Simulation summary

formula & symmetry & case & method & remark & result & experiment \\
\hline
face-centered cubic Co & - & - & r2SCAN, quasi-harmonic to first order, at constant pressure, with the electrons' part, if any & - & r2SCAN-calculated heat capacity Cp at 300 K 23.6 J/(mol K) & Co (phase not stated): heat capacity = 26 J/(mol K) (288 to 373 K, mean over range) \\
Zn₃Nd & Pnma, No. 62 & - & r2SCAN meta-GGA & - & distance to the convex hull 9 meV atom⁻¹; N(EF) 0.56 per eV per atom; unrenormalised electronic heat capacity coefficient 5.28 mJ/(mol K²); crystallographic density Dx 7.34 g/cm3 & - \\
SnPtGe & F4̄3m, No. 216 & - & r2SCAN meta-GGA & - & distance to the convex hull 81 meV atom⁻¹; E_coh per atom 4.60 eV atom⁻¹; N(EF) 0.33 per eV per atom; unrenormalised electronic heat capacity coefficient 2.31 mJ/(mol K²); crystallographic density Dx 10.43 g/cm3; formation energy with SOC -0.309 eV atom⁻¹ & - \\
Al₅Zn₄Ag₂ & Pbam, No. 55 & - & r2SCAN meta-GGA & - & distance to the convex hull 96 meV atom⁻¹; E_coh per atom 2.62 eV atom⁻¹; N(EF) 0.27 per eV per atom; unrenormalised electronic heat capacity coefficient 6.9 mJ/(mol K²); crystallographic density Dx 5.73 g/cm3 & - \\
Co₂RhSc₃ & I4/mmm, No. 139 & under 4.5 GPa & PBEsol+DMFT & - & Sommerfeld coefficient γ 8.928 mJ/(mol K²) & - \\
CdFe₄Ta & F4̄3m, No. 216 & - & PBEsol+DMFT & - & Sommerfeld coefficient γ 58.296 mJ/(mol K²) & - \\
Ga₂NiZr₆ & P6̄2m, No. 189 & - & r2SCAN meta-GGA & - & distance to the convex hull 11 meV atom⁻¹; E_coh per atom 5.39 eV atom⁻¹; N(EF) 1.07 per eV per atom; unrenormalised electronic heat capacity coefficient 22.59 mJ/(mol K²); crystallographic density Dx 6.90 g/cm3 & - \\
Ag2Cr2SnS6 & C2/m & - & r2SCAN meta-GGA & - & Cv (T = 50 K) 66 J/(mol K); Cv (T = 100 K) 136 J/(mol K); Cv (T = 200 K) 218 J/(mol K); Cv (T = 298 K) 246 J/(mol K); Cv (T = 600 K) 267 J/(mol K); Cv (T = 1000 K) 272 J/(mol K) & - \\
Nb₂Ca₄O₉ & P3̄c1, No. 165 & - & harmonic phonons in HSE06 (as a correction to r2SCAN's) & - & phonon entropy at 298 K calculated with the HSE06 hybrid functional 286 J/(mol K); lattice heat capacity at 298 K from HSE06 harmonic phonons 291 J/(mol K); upper-to-lower edge frequency ratio of the lowest phonon band gap (HSE06, 1 if no gap) 1; highest Γ-point phonon frequency without LO-TO splitting (HSE06) 781 cm-1; frequency of the most unstable phonon mode in HSE06 (negative, or 0 if all modes are stable) 0 cm-1; HSE06 frequency of the softest zone-centre optic mode (negative when imaginary) 76 cm-1 & - \\
Ag₄Y₃Ge₂Si₂ & Immm, No. 71 & - & r2SCAN meta-GGA & - & distance to the convex hull 23 meV atom⁻¹; E_coh per atom 4.28 eV atom⁻¹; N(EF) 0.20 per eV per atom; unrenormalised electronic heat capacity coefficient 5.2 mJ/(mol K²); crystallographic density Dx 6.93 g/cm3 & - \\
Mo₂N & Pnnm, No. 58 & - & PBEsol+DMFT & - & Sommerfeld coefficient γ 5.259 mJ/(mol K²) & - \\
CoFeZr₄ & I422, No. 97 & - & PBEsol+DMFT & - & Sommerfeld coefficient γ 16.218 mJ/(mol K²) & - \\
MoV₂O₆ & P4₂/mnm, No. 136 & - & PBEsol+DMFT & - & Sommerfeld coefficient γ 27.297 mJ/(mol K²) & - \\
NiFe₂Mn & P4/mmm, No. 123 & -1.6% isotropic strain within the (001) plane & PBEsol+DMFT & - & Sommerfeld coefficient γ 34.500 mJ/(mol K²) & - \\
BaSr3S4 & P4/mmm & - & DFT (PBEsol) & - & isobaric heat capacity Cp at T = 300 K 193.52 J/(mol K); entropy at 298.15 K 285.76 J/(mol K); long-wavelength refractive index n∞ averaged over polarisation directions 2.215; Δn (ne − no) -0.001 & - \\
InAu₄Ca₂Si₃ & P4̄m2, No. 115 & - & r2SCAN meta-GGA & - & distance to the convex hull 43 meV atom⁻¹; E_coh per atom 3.92 eV atom⁻¹; N(EF) 0.35 per eV per atom; unrenormalised electronic heat capacity coefficient 8.1 mJ/(mol K²); crystallographic density Dx 8.85 g/cm3; formation energy with SOC -0.522 eV atom⁻¹ & - \\
TiSi₅C₆ & P3m1, No. 156 & - & r2SCAN meta-GGA & - & lowest zone-center optical phonon frequency (negative if imaginary) 94.64 cm-1; αV/3 (300 K) 1.795 10⁻⁶/K; mode-averaged Grüneisen parameter at T = 300 K 0.524; isobaric heat capacity Cp at T = 300 K 171.5 J/(mol K); entropy at 298.15 K 128.3 J/(mol K) & - \\
SnAlO₂ & P1, No. 1 & - & PET-MAD, harmonic, at constant volume, on a structure that the potential relaxed and DFT didn't & - & harmonic heat capacity at 298 K by a learned potential 73.6 J/(mol K) & - \\
Ga₂Zn₂ZrSc & P3̄m1, No. 164 & - & r2SCAN meta-GGA & - & distance to the convex hull 22 meV atom⁻¹; E_coh per atom 3.62 eV atom⁻¹; N(EF) 0.39 per eV per atom; unrenormalised electronic heat capacity coefficient 5.58 mJ/(mol K²); crystallographic density Dx 6.57 g/cm3 & - \\
Mg4Co & C2/c & (001) surface, 3.9 Å film & PBEsol+DMFT & - & Sommerfeld coefficient γ 12.375 mJ/(mol K²) & - \\
amorphous As₂₈Ge₂₆Se₂₈Te₁₈ & - & - & r2SCAN+rVV10 & a learned potential made the glass & phonon entropy at 300 K 4.93 k_B per atom; vibrational zero-point energy 26.2 meV atom⁻¹ & - \\
TiRhCa₂O₆ & P2₁/c, No. 14 & - & r2SCAN meta-GGA & - & Cv (T = 50 K) 19 J/(mol K); Cv (T = 100 K) 75 J/(mol K); Cv (T = 200 K) 159 J/(mol K); Cv (T = 298 K) 198 J/(mol K); Cv (T = 600 K) 234 J/(mol K); Cv (T = 1000 K) 244 J/(mol K) & - \\
PdPtSb4 & P21/c & - & r2SCAN meta-GGA & - & distance to the convex hull 3 meV atom⁻¹; E_coh per atom 3.76 eV atom⁻¹; N(EF) 0.20 per eV per atom; unrenormalised electronic heat capacity coefficient 2.76 mJ/(mol K²); crystallographic density Dx 9.47 g/cm3; formation energy with SOC -0.427 eV atom⁻¹ & - \\
NbIrZn2 & Pmmn & - & r2SCAN meta-GGA & - & distance to the convex hull 19 meV atom⁻¹; E_coh per atom 4.49 eV atom⁻¹; N(EF) 0.25 per eV per atom; unrenormalised electronic heat capacity coefficient 2.40 mJ/(mol K²); crystallographic density Dx 11.34 g/cm3; formation energy with SOC -0.366 eV atom⁻¹ & - \\